Simulation summary

Compound, Symmetry, Method, Result, measured
SnNiLi4, "P6/mmm, hexagonal", r²SCAN, D_calc 3.76 g/cm3; cohesive energy 2.58 eV atom⁻¹; total density of states (TDOS) at EF 0.41 per eV per atom, -
CrScP, "P4/nmm, tetragonal", r²SCAN, D_calc 4.53 g/cm3; E_hull (compound itself excluded from the hull) 117 meV/atom; cohesive energy 4.64 eV atom⁻¹; total density of states (TDOS) at EF 0.43 per eV per atom, -
GaNi6Ge2, "P-62m, hexagonal", r²SCAN, D_calc 9.05 g/cm3; E_hull (compound itself excluded from the hull) 43 meV/atom; cohesive energy 4.53 eV atom⁻¹; total density of states (TDOS) at EF 0.59 per eV per atom, -
Co2O4H, P2/m, r²SCAN, D_calc 5.80 g/cm3; E_hull (compound itself excluded from the hull) 10 meV/atom; cohesive energy 4.48 eV atom⁻¹; total density of states (TDOS) at EF 0.08 per eV per atom, -
SnF4, "I41md, tetragonal", r²SCAN, D_calc 4.84 g/cm3; cohesive energy 3.94 eV atom⁻¹, "SnF4 (I4/mmm): density 4.78 g/cm³ (292 K), cohesive energy 3.69 eV per atom (heats of formation)"
BiAuLi2, "F-43m, cubic", GGA-PBEsol, D_calc 9.30 g/cm3; total density of states (TDOS) at EF 0.12 per eV per atom, -
Ni2AsSe, "P-6m2, hexagonal", GGA-PBE, D_calc 7.49 g/cm3; cohesive energy 4.03 eV atom⁻¹; total density of states (TDOS) at EF 0.66 per eV per atom, -
RuCa3LiO6, "R-3c, rhombohedral", r²SCAN, D_calc 4.11 g/cm3; E_hull (compound itself excluded from the hull) -31 meV/atom; cohesive energy 5.35 eV atom⁻¹, -
KSiClO3, "R3m, rhombohedral", r2SCAN+rVV10, D_calc 2.11 g/cm3; cohesive energy 4.82 eV atom⁻¹, -
Nb5Sr2O9, "P4/mmm, tetragonal", r²SCAN, D_calc 6.28 g/cm3; E_hull (compound itself excluded from the hull) 17 meV/atom; cohesive energy 6.62 eV atom⁻¹; total density of states (TDOS) at EF 0.15 per eV per atom, -
Cd3Cs2Te4, "Ibam, orthorhombic", r2SCAN+rVV10, D_calc 5.42 g/cm3; cohesive energy 2.60 eV atom⁻¹, Cd3Cs2Te4 (phase not stated): density 5.54 g/cm³
Li4Ga3H12(BH4), Pmm2, r²SCAN, D_calc 1.73 g/cm3; E_hull (compound itself excluded from the hull) 32 meV/atom; cohesive energy 2.62 eV atom⁻¹, -